With r2SCAN, we obtain for the 99Ru Mössbauer spectrum of V2Ru3Pt3 in Pmmm an average Mössbauer isomer shift (IS) referenced to ruthenium metal of -0.12 mm/s.
Calculations on the 99Ru Mössbauer resonance in BaRu3Ge6 in #63 with r2SCAN yield an average Mössbauer isomer shift (IS) referenced to ruthenium metal of -0.42 mm/s.
With r2SCAN, we obtain for the 99Ru Mössbauer resonance in Ta5Ru6Sn in #10 an average Mössbauer isomer shift (IS) referenced to ruthenium metal of -0.15 mm/s.
Calculations on the 99Ru Mössbauer resonance in V3WRu2 in #65 with r2SCAN yield an average Mössbauer isomer shift (IS) referenced to ruthenium metal of 0.08 mm/s.
Calculations on the 99Ru Mössbauer resonance in Sc5Ru4Ga in #123 with r2SCAN yield an average Mössbauer isomer shift (IS) referenced to ruthenium metal of -0.11 mm/s.
With r2SCAN, we obtain for the 99Ru Mössbauer resonance in SrTiRuO6 in #3 an average Mössbauer isomer shift (IS) referenced to ruthenium metal of 0.29 mm/s.